First-principles data

r²SCAN, harmonic run on Sc3Mg2Pd3 (P63/mcm) finished: first phonon band gap edge ratio from r2SCAN (upper/lower, 1 when there is no gap) = 1, zero-point energy (r2SCAN) = 29.5 meV per atom, phonon entropy at 298 K calculated with r2SCAN = 282.4 J/(mol K)
GGA-PBEsol run on rhombohedral AlB (R-3m) finished: entropy at 298.15 K = 32.80 J/(mol K)
r²SCAN+rVV10 run on amorphous Si oxynitride with 13% N (remark: a learned potential made the glass) finished: vibrational contribution to the entropy at 300 K = 1.58 k_B per atom, ZPE = 106 meV per atom
PBEsol+DMFT run on Co3AsO8 (R-3m), at 20 GPa finished: electronic specific-heat coefficient γ = 89.04 mJ/(mol K²)
r²SCAN run on tetragonal MnFe2 (I4/mmm) finished: distance to the convex hull = 101 meV per atom, energy of cohesion = 4.09 eV per atom, electronic DOS g(EF) = 0.58 per eV per atom, bare Sommerfeld coefficient = 4.08 mJ/(mol K²), ρ_calc = 7.53 g cm⁻³
r²SCAN run on orthorhombic Zr3Ir2Pd (Cmmm) finished: distance to the convex hull = 94 meV per atom, energy of cohesion = 6.71 eV per atom, electronic DOS g(EF) = 0.74 per eV per atom, bare Sommerfeld coefficient = 10.56 mJ/(mol K²), ρ_calc = 11.75 g cm⁻³, formation energy with SOC = -0.799 eV per atom
r²SCAN run on monoclinic BaCu3Si2 (C2/m) finished: distance to the convex hull = 66 meV per atom, energy of cohesion = 4.08 eV per atom, electronic DOS g(EF) = 0.41 per eV per atom, bare Sommerfeld coefficient = 5.88 mJ/(mol K²), ρ_calc = 5.97 g cm⁻³
r²SCAN run on rhombohedral Sr3CaAu6Sn4 (R-3m) finished: distance to the convex hull = 34 meV per atom, energy of cohesion = 3.62 eV per atom, electronic DOS g(EF) = 0.35 per eV per atom, bare Sommerfeld coefficient = 11.5 mJ/(mol K²), ρ_calc = 9.43 g cm⁻³, formation energy with SOC = -0.689 eV per atom